Within r2SCAN meta-GGA, Pt₃Ag in R3̄m, rhombohedral is found to have a real dielectric function ε_1(633 nm) of -16 and a dielectric loss factor ε″ at 633 nm wavelength of 20. Ni₂CuB₂ in P4/mbm, tetragonal was studied in r2SCAN meta-GGA, where its real dielectric function ε_1(633 nm) equals 0.72 and its dielectric loss factor ε″ at 633 nm wavelength equals 14. MgNi₆As₃P in P6̄m2, hexagonal was studied in r2SCAN meta-GGA, where its real dielectric function ε_1(633 nm) equals -0.82 and its dielectric loss factor ε″ at 633 nm wavelength equals 14. BaPt₆Ga₁₂ in R3̄m, rhombohedral was studied in r2SCAN meta-GGA, where its real dielectric function ε_1(633 nm) equals -0.13 and its dielectric loss factor ε″ at 633 nm wavelength equals 29. Within r2SCAN meta-GGA, SrPt₄In in F4̄3m, cubic is found to have a real dielectric function ε_1(633 nm) of 4.6 and a dielectric loss factor ε″ at 633 nm wavelength of 29. MgCo2Al3 in P4/mmm was studied in r2SCAN meta-GGA, where its real dielectric function ε_1(633 nm) equals -3.4 and its dielectric loss factor ε″ at 633 nm wavelength equals 23. CaPdAl11 in C2/m was studied in r2SCAN meta-GGA, where its real dielectric function ε_1(633 nm) equals -26 and its dielectric loss factor ε″ at 633 nm wavelength equals 30. Sr₃Rh₂Bi₄ in C2/m, monoclinic was studied in r2SCAN+rVV10, where its real dielectric function ε_1(633 nm) equals 1.0 and its dielectric loss factor ε″ at 633 nm wavelength equals 13. Within r2SCAN meta-GGA, Zr2NiZn16 in R3m is found to have a real dielectric function ε_1(633 nm) of 1.6 and a dielectric loss factor ε″ at 633 nm wavelength of 22. Ba₂Pd₆SnSb in C2/m, monoclinic was studied in r2SCAN meta-GGA, where its real dielectric function ε_1(633 nm) equals 0.55 and its dielectric loss factor ε″ at 633 nm wavelength equals 17. YCoBN in P4/nmm, tetragonal was studied in r2SCAN meta-GGA, where its real dielectric function ε_1(633 nm) equals 3.2 and its dielectric loss factor ε″ at 633 nm wavelength equals 12. LaRuZn₂ in C2/c, monoclinic was studied in r2SCAN meta-GGA, where its real dielectric function ε_1(633 nm) equals -0.22 and its dielectric loss factor ε″ at 633 nm wavelength equals 26. ZrTi₆Sb₆ in P6/mmm, hexagonal was studied in r2SCAN meta-GGA, where its real dielectric function ε_1(633 nm) equals 5.5 and its dielectric loss factor ε″ at 633 nm wavelength equals 19. Within r2SCAN meta-GGA, Hf6TaSn in Pm-3 is found to have a real dielectric function ε_1(633 nm) of -6.8 and a dielectric loss factor ε″ at 633 nm wavelength of 20. Sc2Se in P63/mmc was studied in r2SCAN meta-GGA, where its real dielectric function ε_1(633 nm) equals 3.6 and its dielectric loss factor ε″ at 633 nm wavelength equals 11. Sr₂CaPt₉ in R3̄m, rhombohedral was studied in r2SCAN meta-GGA, where its real dielectric function ε_1(633 nm) equals -9.3 and its dielectric loss factor ε″ at 633 nm wavelength equals 21.